Formula; Symmetry; Theory; Plasma frequency ω_p [eV]; r.m.s. Fermi speed [×10⁵ m/s]; Bulk resistivity × electron mean free path [×10⁻¹⁶ Ω m²]; Minimum unscreened plasma frequency [eV]; Drude plasma energy (maximum over directions) [eV]; ρλ along the most favorable axis [×10⁻¹⁶ Ω m²]
BaAu2Zn3; C2/m; r²SCAN; 4.06; 6.60; 21.1; 2.28; 5.00; 14.1
SrCa2Zn2Si2; R-3m; r2SCAN+rVV10; 1.51; 2.82; 66.3; 1.44; 1.64; 50.9
Ta6Mn5Fe; Immm; r²SCAN; 3.38; 3.61; 19.2; 3.34; 3.44; 17.7
La2CuAu; Pmc21; r²SCAN; 2.36; 3.34; 32.9; 2.08; 2.54; 31.4
Ni5Pt6Sn; Immm; r²SCAN; 4.79; 3.56; 10.7; 4.55; 5.06; 10.2
Y6WBi2; P-62m; r2SCAN+rVV10; 1.85; 2.76; 41.7; 1.82; 1.91; 41.3
Sc5Ni; C2/m; r²SCAN; 2.64; 2.65; 20.4; 2.13; 3.11; 15.1
SrNi4Si6; I-42m; r²SCAN; 3.99; 5.21; 17.1; 3.01; 4.40; 14.6
MgRhAuZn; Pmmm; r²SCAN; 5.11; 8.14; 15.9; 4.14; 5.98; 10.9
Fe3Co; Cmme; r²SCAN; 6.42; 5.51; 9.44; 6.32; 6.52; 8.02
SrMg3Pd; P21/m; r²SCAN; 4.20; 6.13; 18.5; 3.75; 4.84; 14.8
ZrTi2Ni2Pd2As4; Pm; r²SCAN; 0.79; 1.67; 146; 0.57; 0.96; 100